Computed values

crystal, symmetry, case, functional, remark, result
Cm2BrCl5, Pm, -, r2SCAN+rVV10, -, energy above hull (E_hull) 4 meV per atom; crystal binding energy relative to isolated atoms 4.57 eV/atom; theoretical density 6.17 g/cm3; net magnetisation 0.00 μB per formula unit; formation energy per atom including spin-orbit coupling -2.504 eV/atom
LiSr4Si4N8F, P4nc, -, r²SCAN, signs depend on the cell's orientation, optical-phonon contribution to the Pockels tensor element r13 -0.47 pm/V; optical-phonon contribution to the Pockels tensor element r51 -0.10 pm/V; optical-phonon contribution to the Pockels tensor element r33 -0.06 pm/V
Na2TaVS4, P-6, -, SCAN, doubtful: it includes the strain energy of another functional's geometry, formation energy -1.30 eV/atom
ordered PtPdNiAl0.5Ga0.5, Pmmm, 1/1 SL, OFR2, doubtful: it includes the strain energy of another functional's geometry, formation energy -0.51 eV/atom
KBeBAs2, I-4m2, (101) surface, r2SCAN+rVV10, -, γ_surf 0.30 J/m2
S2 Tb1 Tl1, R-3m, -, HSE, 4f levels left out, theoretical VBM–CBM gap 2.12 eV
Ni1 P2 Ta1, Pnma, -, r²SCAN, -, principal component of the electric field gradient at the tantalum site -4.69 ×10²¹ V/m²; EFG asymmetry parameter η at the Ta site 0.89; abs(CQ) for Ta 359 MHz; highest pure quadrupole resonance frequency of tantalum 70.5 MHz; principal component of the electric field gradient at the nickel site -2.67 ×10²¹ V/m²; EFG asymmetry parameter η at the Ni site 0.45
Cu1 La2 Pd6, C2/m, -, r²SCAN, -, stiffness coefficient c46 -1.8 GPa
B2 O6 Sn1 Zn1, R-3, for T = 600 K, r²SCAN, -, frequency below which phonons contribute 50% of κL in 100 nm grains 105 cm-1; frequency below which phonons contribute 90% of κL in 100 nm grains 327 cm-1
Ni1 O8 Ru1 Sr4, Cmmm, -, r2SCAN+U, -, formation energy -2.40 eV/atom
YAP (yttrium orthoaluminate), -, yttrium self-interstitial (Y_i), r2SCAN with HSE06 band edges, -, (+2/+1) charge transition level above the VBM 5.21 eV; (+2/+1) charge transition level below the CBM 2.15 eV; (+1/0) charge transition level above the VBM 6.41 eV; (+1/0) charge transition level below the CBM 0.95 eV
Al1 Ba1 Pd1 Si2, I-4m2, -, r²SCAN, -, abs(CQ) for Pd 45.1 MHz; highest pure quadrupole resonance frequency of palladium 13.5 MHz; principal component of the electric field gradient at the aluminum site -1.35 ×10²¹ V/m²; EFG asymmetry parameter η at the Al site 0.00; abs(CQ) for Al 4.79 MHz; highest pure quadrupole resonance frequency of aluminum 1.44 MHz
Al3 As3 Mn1 Se1 Si2, R3m, -, HSE, -, theoretical minimum direct band gap 1.58 eV; theoretical density 3.60 g/cm3; energy relative to the most stable decomposition products 75 meV per atom
vertical WSeTe/MgAl2Se4 heterostructure of monolayers, -, -, r2SCAN+rVV10, -, Eb 14.06 meV/Å²; interfacial distance 3.929 Å; interface dipole barrier 0.027 eV
Ni4B3/c-BN(110) Schottky junction, -, -, r2SCAN with HSE06 band edges, this method failed its lab check, electron injection barrier 2.78 eV; hole injection barrier 3.00 eV
Ba2 O5 Os1 Rb1, Immm, -, r²SCAN, -, Os–O nearest-neighbor distance 1.97 Å; Ba–O nearest-neighbor distance 2.65 Å; Rb–O nearest-neighbor distance 3.09 Å